DFT results

[SCAN] B2 ZrIr: Ir spin magnetic moment ms = 0.00 μB
[DFT (r2SCAN)] orthorhombic calcium iridate (Cmcm, #63): Ir spin magnetic moment ms = 0.41 μB